Tl$_6$Br$_3$ClF$_2$ (C2/m, #12) / r2SCAN+rVV10 / number of electrons in occupied 6s states per Tl atom: 1.9 / occupied Tl 6s band center relative to the valence band maximum: -3.92 eV / number of electrons in occupied 6p states per Tl atom: 0.6 / occupied Tl 6p band center relative to the valence band maximum: -3.22 eV / number of electrons in occupied 4p states per Br atom: 5.3 / occupied Br 4p band center relative to the valence band maximum: -2.12 eV